crystal & symmetry & functional & result \\
\hline
Cs5Rb3Cl8 & R-3m & r2SCAN+rVV10 shifted to the HSE06 gap & long-wavelength limit of the optical refractive index n$_∞$ 1.57; electronic contribution to the dielectric constant 2.45; index of refraction at 589 nm 1.58; birefringence Δn at long wavelengths 0.001; Δn(589 nm) 0.001; Abbe number 49 \\
monoclinic W$_3$VP$_8$ & Cm & DFT-r2SCAN & C$_{46}$ -34.0 GPa \\